{"compound": "Hf4C3N", "space_group": "R-3m", "method": "DFT (r2SCAN)", "avg. Bader vol. (Hf) [Å³]": 11.0, "avg. Bader vol. (C) [Å³]": 13.8, "avg. Bader vol. (N) [Å³]": 13.0}
{"compound": "La5FeRe3O16", "space_group": "P-1", "method": "r²SCAN+U", "VBM offset between the two spin channels [eV]": 0.27, "CBM offset between the two spin channels [eV]": 0.05}
{"compound": "MgV2O6", "space_group": "C2/m", "system": "Sc substituting for V, 1 in 6", "method": "hybrid DFT (HSE06)", "remark": "doubtful: a hybrid seldom loses a moment, so this one has probably kept a false state from its start", "calculated widest gap in the density of states around EF [eV]": 1.851, "calculated energy separation between the highest filled and lowest empty states [eV]": 1.851, "net magnetic moment of the simulation cell (spin only) [Bohr magnetons]": 0.000, "max. atomic spin moment ms [Bohr magnetons]": 0.694}
{"compound": "C2H4Li2N2O6S", "space_group": "P21/c", "method": "r²SCAN+rVV10", "heat of formation [eV per atom]": -1.12}
{"compound": "BiCr(SeO3)3", "space_group": "P212121", "method": "r²SCAN+U", "magnetic moment per atom [Bohr magnetons per atom]": 0.00}
{"compound": "amorphous HfO2", "system": "Tl_Hf, site-to-site average", "method": "hybrid DFT (HSE06)", "remark": "this method missed its lab check; a learned potential made the glass", "vertical transition level (-3 → -2) relative to the valence band maximum [eV]": 1.37, "vertical transition level (-3 → -2), depth below the conduction band minimum [eV]": 4.25}
{"compound": "C28H24Cl2CuN16O8", "space_group": "P-1", "method": "r²SCAN+rVV10", "magnetic moment per atom [Bohr magnetons per atom]": 0.01}
{"compound": "HfRh2Zn", "space_group": "Fm-3m", "method": "DFT (r2SCAN)", "ρ [g/cc]": 12.37, "mean nearest-neighbour (NN) spacing [Å]": 2.696, "cell length a [Å]": 6.227, "average Rh-site bond length (8 nearest neighbors) [Å]": 2.696}
{"compound": "BaPdZnIn", "space_group": "R3m", "method": "r²SCAN+SOC", "heat of formation [eV per atom]": -0.53}
{"compound": "PrCo(CN)6", "space_group": "P63/mmc", "method": "DFT (r2SCAN)", "root mean square atomic displacement (Pr, ∥ c, 298 K) [Å]": 0.090, "root mean square atomic displacement (Pr, ⊥ c, 298 K) [Å]": 0.092, "root mean square atomic displacement (Co, ∥ c, 298 K) [Å]": 0.087, "root mean square atomic displacement (Co, ⊥ c, 298 K) [Å]": 0.096, "root mean square atomic displacement (C, ∥ c, 298 K) [Å]": 0.122, "root mean square atomic displacement (C, ⊥ c, 298 K) [Å]": 0.137}
{"compound": "CaCoSi2O6", "space_group": "C2/c", "method": "HSE06, on the structure from r²SCAN+U, of the electrons alone, at long wavelengths", "refr. index": 1.737, "n_max − n_min": 0.034}
{"compound": "Sr16HfGe15O48", "space_group": "Fm-3m", "system": "(110) slab", "method": "DFT (r2SCAN)", "remark": "may be polar", "specific surface energy [J/m2]": 1.59}
{"compound": "Y2MgPd", "space_group": "P4/mmm", "method": "DFT (r2SCAN)", "zz component of the Y electric-field-gradient tensor in its principal axis system [×10²¹ V/m²]": 1.54, "Y-site field-gradient asymmetry parameter": 0.00, "zz component of the Mg electric-field-gradient tensor in its principal axis system [×10²¹ V/m²]": 0.43, "Mg-site field-gradient asymmetry parameter": 0.00, "unsigned quadrupole coupling constant (QCC) of Mg [MHz]": 2.09, "highest nuclear quadrupole resonance frequency of magnesium [MHz]": 0.626}
{"compound": "Li2Pd2H3", "space_group": "Cmmm", "system": "(021) surface", "method": "DFT (r2SCAN)", "specific surface energy [J/m2]": 0.62}
{"compound": "ErBiW2O9", "space_group": "Pnma", "system": "on the r2SCAN structure", "method": "hybrid DFT (HSE06)", "remark": "4f levels left out", "calculated bandgap energy [eV]": 4.19}
{"compound": "BaBPO5", "space_group": "P3221", "system": "at 300 K", "method": "DFT (r2SCAN)", "lattice thermal conductivity κL of an individual 100 nm crystallite along the a axis [W/mK]": 1.1, "lattice contribution to the thermal conductivity along b within one grain of size 100 nm [W/mK]": 1.1, "κL ∥ c (within one 100 nm grain) [W/mK]": 4.0}